Calculated properties

* GaAs(111)B/GaP(111)A junction, fit 4: r2SCAN+rVV10 with dielectric-dependent hybrid r2SCAN band edges (remark: not checked against measurements) valence-band edge of GaAs above that of GaP 0.59 eV
* film of TaSi₂(10-10) on Li₂ZrF₆(10-11): r2SCAN+rVV10 (remark: this method failed a lab check: work of separation) W_sep 0.75 J/m²
* LiErO2 [P21/c], at 600 K: DFT-r2SCAN cubic anharmonic force as a percentage of the harmonic force at classical thermal displacements 24, four-phonon percentage of the total scattering rate of heat-carrying phonons 9, coherences' conductivity κC as a percentage of total lattice thermal conductivity 21
* ordered Hf₀.₅Ti₀.₅Al [P4/mmm, no. 123]: DFT-HSE06 lowest optical phonon frequency at Γ (imaginary shown as negative) 218.4 cm-1